{"formula": "AsTeSe2", "sg": "#1", "xc": "r2SCAN+D4", "exfoliation energy [meV/Å²]": 11.9, "depth of a free layer's highest filled level below the vacuum's [eV]": 5.697, "net moment of a free layer [μB per nm²]": 0, "theoretical excess of a free layer's least direct gap over its band gap [eV]": 0.00, "theoretical excess of a free layer's band gap over the crystal's [eV]": 1.37}
{"formula": "Sr(PF6)2", "sg": "P-4m2", "xc": "r2SCAN+rVV10", "exfoliation energy [meV/Å²]": 9.4, "exfoliation energy [meV/atom]": 18, "layer ionisation energy [eV]": 10.92, "layer electron affinity [eV]": 1.94, "layer thickness between outermost nuclei [Å]": 7.01}